Crystal  Symmetry  Functional  Lowest q = 0 optical phonon frequency ν$_{opt}$ (minus sign if imaginary) [cm-1]  Average κ$_{L}$ at 300 K [W m⁻¹ K⁻¹]  Basal-plane (⊥ c) lattice thermal conductivity at T = 300 K [W m⁻¹ K⁻¹]  c-axis phonon thermal conductivity κ$_{ph}$ at T = 300 K [W m⁻¹ K⁻¹]  Average lattice thermal conductivity of the isotopically pure crystal at 300 K [W m⁻¹ K⁻¹]
tetragonal AlBP$_{2}$  P$\bar{4}$m2, no. 115  PBEsol  178.4  88.42  95.49  74.28  89.68